Computed values

crystal, symmetry, system, theory, remark, result
potassium peroxide, P6̄2m, -, r2SCAN, -, lowest optical phonon at the zone centre (negative if imaginary) 108.9 cm⁻¹
FeIr6Al, P4/mmm, spins up-up-down, vdW-DF-cx, -, calculated band gap 0.00 eV
BaSrLaBiO6, P-1, -, r2SCAN, -, energy above hull 11 meV/atom; cohesive energy 5.30 eV/atom; density 6.73 g/cm³; formation energy with spin-orbit coupling -2.540 eV/atom
amorphous Sn₀.₇₃Zr₀.₂₇O₂, -, -, r²SCAN+rVV10, a learned potential made the glass, harmonic heat capacity (100 K) 0.159 J/(g K); harmonic heat capacity (150 K) 0.243 J/(g K); harmonic heat capacity (200 K) 0.308 J/(g K); harmonic heat capacity (250 K) 0.357 J/(g K); harmonic heat capacity (300 K) 0.394 J/(g K); harmonic heat capacity (400 K) 0.440 J/(g K)